First-principles data

* CrV2O6 (space group P42/mnm): r2SCAN+U bulk over shear modulus 2.04, longitudinal sound speed 8.76 km/s, transverse sound speed 4.77 km/s, mean sound speed 5.32 km/s, Debye temperature 741 K, minimum lattice thermal conductivity 2.2 W/(m K)
* Li7Nb8O24 (space group P1): r2SCAN bulk over shear modulus 1.67, longitudinal sound speed 6.55 km/s, transverse sound speed 3.79 km/s, mean sound speed 4.20 km/s, Debye temperature 564 K, minimum lattice thermal conductivity 1.6 W/(m K)
* Mg4Mo2O9 (space group C2/c): r2SCAN+U bulk over shear modulus 2.15, longitudinal sound speed 7.48 km/s, transverse sound speed 4.01 km/s, mean sound speed 4.48 km/s, Debye temperature 606 K, minimum lattice thermal conductivity 1.8 W/(m K)
* Y3Mg3CuSi2 (space group P-62m): r2SCAN (remark: metallic, and in good metals electrons carry most of the heat) bulk over shear modulus 1.34, longitudinal sound speed 6.06 km/s, transverse sound speed 3.70 km/s, mean sound speed 4.09 km/s, Debye temperature 440 K, minimum lattice thermal conductivity 0.98 W/(m K)
* TiTaSe (space group P4/nmm): r2SCAN+rVV10 (remark: metallic, and in good metals electrons carry most of the heat) bulk over shear modulus 1.49, longitudinal sound speed 3.86 km/s, transverse sound speed 2.30 km/s, mean sound speed 2.54 km/s, Debye temperature 286 K, minimum lattice thermal conductivity 0.67 W/(m K)
* Hf2Pd9Sn (space group P4/mmm): r2SCAN (remark: metallic, and in good metals electrons carry most of the heat) bulk over shear modulus 2.23, longitudinal sound speed 4.84 km/s, transverse sound speed 2.57 km/s, mean sound speed 2.87 km/s, Debye temperature 340 K, minimum lattice thermal conductivity 0.88 W/(m K)
* BaCa4Au5 (space group P4/mmm): r2SCAN (remark: metallic, and in good metals electrons carry most of the heat) bulk over shear modulus 2.54, longitudinal sound speed 3.02 km/s, transverse sound speed 1.53 km/s, mean sound speed 1.72 km/s, Debye temperature 175 K, minimum lattice thermal conductivity 0.40 W/(m K)
* Li3VO4·6H2O (space group R3): r2SCAN bulk over shear modulus 3.02, longitudinal sound speed 5.96 km/s, transverse sound speed 2.86 km/s, mean sound speed 3.21 km/s, Debye temperature 463 K, minimum lattice thermal conductivity 1.5 W/(m K)